{"compound": "ScHfTaO6", "space_group": "P42nm", "method": "MACE-MPA-0+D3(BJ) (machine-learned potential)", "cell volume (18 atoms) [Å³]": 219.6, "volume per atom [Å³]": 12.20}
{"compound": "ZrCoCu2", "space_group": "I4/mmm", "method": "DFT (r2SCAN)", "cell volume [Å³]": 107.5, "number of formula units Z": 2}
{"compound": "In7SnO12", "space_group": "R-3", "method": "DFT (r2SCAN)", "cell volume (hexagonal axes, Z = 3) [Å³]": 798.0}
{"compound": "BaAuCu", "space_group": "P-6m2", "method": "DFT (r2SCAN)", "cell volume (3 atoms) [Å³]": 79.32}
{"compound": "C4H10N2O2", "space_group": "Pnma", "method": "r2SCAN+D4", "cell volume (Z = 4) [Å³]": 672.8, "volume per atom [Å³]": 9.345}
{"compound": "Fe2PtAl3", "space_group": "P4/mmm", "method": "DFT (r2SCAN)", "cell volume (6 atoms) [Å³]": 74.02}
{"compound": "K2NaLi(O2)2", "space_group": "C2", "method": "DFT (r2SCAN)", "cell volume [Å³]": 226.7, "number of atoms in the cell": 16, "volume per atom [Å³]": 14.17}
{"compound": "V3S4", "space_group": "C2/m", "method": "DFT (r2SCAN)", "cell volume [Å³]": 232.5, "number of formula units Z": 2}
{"compound": "marcasite-type RuAs2", "space_group": "Pnnm", "method": "PET-OMAD-S+D3(BJ) (machine-learned potential)", "cell volume (Z = 2) [Å³]": 96.52}
{"compound": "Fe2OsBe2Si3", "space_group": "P4/mmm", "method": "DFT (r2SCAN)", "cell volume (8 atoms) [Å³]": 83.68}
{"compound": "BaMgAgAs2", "space_group": "I-4m2", "method": "DFT (r2SCAN)", "cell volume [Å³]": 244.7, "number of formula units Z": 2, "volume per atom [Å³]": 24.47}
{"compound": "Y3MgRu", "space_group": "Fmmm", "method": "DFT (r2SCAN)", "cell volume (40 atoms) [Å³]": 1047}